Simulation summary

AgTcCl6 [C2/m, No. 12] by r2SCAN+rVV10 → ΔE_hull 26 meV per atom, cohesive energy per atom 3.06 eV/atom, N(EF) 0.30 per eV per atom, unrenormalised electronic heat capacity coefficient 5.68 mJ/(mol K²), theoretical density 3.64 g cm⁻³
Y5Ir2Ga [I4/mcm, No. 140] by r2SCAN → ΔE_hull 33 meV per atom, cohesive energy per atom 5.44 eV/atom, N(EF) 0.86 per eV per atom, unrenormalised electronic heat capacity coefficient 16.16 mJ/(mol K²), theoretical density 7.60 g cm⁻³, ΔEf with SOC -0.726 eV/atom
ordered SnTe0.75Se0.25 [P2/c, No. 13] by r2SCAN+rVV10 → ΔE_hull 22 meV per atom, cohesive energy per atom 3.32 eV/atom, N(EF) 0.004 per eV per atom, unrenormalised electronic heat capacity coefficient 0.016 mJ/(mol K²), theoretical density 6.39 g cm⁻³, ΔEf with SOC -0.299 eV/atom
Mg24Zr5 [I-43m, No. 217] by r2SCAN → ΔE_hull 52 meV per atom, cohesive energy per atom 2.35 eV/atom, N(EF) 0.48 per eV per atom, unrenormalised electronic heat capacity coefficient 33.1 mJ/(mol K²), theoretical density 2.67 g cm⁻³
Pd3CuGa4 [R3] by r2SCAN → ΔE_hull 6 meV per atom, cohesive energy per atom 3.96 eV/atom, N(EF) 0.17 per eV per atom, unrenormalised electronic heat capacity coefficient 3.12 mJ/(mol K²), theoretical density 9.49 g cm⁻³
RhPtSb4 [P21/c, No. 14] by r2SCAN → ΔE_hull 59 meV per atom, cohesive energy per atom 4.01 eV/atom, N(EF) 0.53 per eV per atom, unrenormalised electronic heat capacity coefficient 7.50 mJ/(mol K²), theoretical density 9.63 g cm⁻³, ΔEf with SOC -0.450 eV/atom
Sr2PtBiN [P4/mmm, No. 123] by r2SCAN+rVV10 → ΔE_hull 55 meV per atom, cohesive energy per atom 4.33 eV/atom, N(EF) 0.26 per eV per atom, unrenormalised electronic heat capacity coefficient 3.05 mJ/(mol K²), theoretical density 7.97 g cm⁻³, ΔEf with SOC -0.853 eV/atom
Y2In3Ge [Pmm2, No. 25] by r2SCAN → ΔE_hull 195 meV per atom, cohesive energy per atom 3.70 eV/atom, N(EF) 0.41 per eV per atom, unrenormalised electronic heat capacity coefficient 5.76 mJ/(mol K²), theoretical density 6.67 g cm⁻³
LaZnGa2 [Cmcm, No. 63] by r2SCAN → ΔE_hull 137 meV per atom, cohesive energy per atom 3.31 eV/atom, N(EF) 0.38 per eV per atom, unrenormalised electronic heat capacity coefficient 3.56 mJ/(mol K²), theoretical density 6.82 g cm⁻³
Ta2Nb5 [C2/m] by r2SCAN → ΔE_hull 2 meV per atom, cohesive energy per atom 6.87 eV/atom, N(EF) 1.32 per eV per atom, unrenormalised electronic heat capacity coefficient 21.84 mJ/(mol K²), theoretical density 10.87 g cm⁻³, ΔEf with SOC -0.004 eV/atom
Sr2Ag2Sn [C2/c, No. 15] by r2SCAN → ΔE_hull 10 meV per atom, cohesive energy per atom 3.00 eV/atom, N(EF) 0.16 per eV per atom, unrenormalised electronic heat capacity coefficient 1.85 mJ/(mol K²), theoretical density 6.09 g cm⁻³, ΔEf with SOC -0.487 eV/atom
CaLaNi4Sn2 [P-6m2] by r2SCAN → ΔE_hull 62 meV per atom, cohesive energy per atom 4.29 eV/atom, N(EF) 0.62 per eV per atom, unrenormalised electronic heat capacity coefficient 11.68 mJ/(mol K²), theoretical density 6.80 g cm⁻³, ΔEf with SOC -0.397 eV/atom
Sc4Mo2Zn3C3 [C2/c] by r2SCAN → ΔE_hull 46 meV per atom, cohesive energy per atom 5.01 eV/atom, N(EF) 0.48 per eV per atom, unrenormalised electronic heat capacity coefficient 13.4 mJ/(mol K²), theoretical density 5.46 g cm⁻³
BaLaMg2 [P4/mmm, No. 123] by r2SCAN → ΔE_hull 39 meV per atom, cohesive energy per atom 2.42 eV/atom, N(EF) 0.81 per eV per atom, unrenormalised electronic heat capacity coefficient 7.64 mJ/(mol K²), theoretical density 3.69 g cm⁻³
TiPd3In2 [Cmmm, No. 65] by r2SCAN → ΔE_hull 4 meV per atom, cohesive energy per atom 4.23 eV/atom, N(EF) 0.37 per eV per atom, unrenormalised electronic heat capacity coefficient 5.22 mJ/(mol K²), theoretical density 9.76 g cm⁻³
Sn3Te2S [Immm, No. 71] by r2SCAN+rVV10 → ΔE_hull 71 meV per atom, cohesive energy per atom 3.37 eV/atom, N(EF) 0.015 per eV per atom, unrenormalised electronic heat capacity coefficient 0.24 mJ/(mol K²), theoretical density 6.11 g cm⁻³, ΔEf with SOC -0.280 eV/atom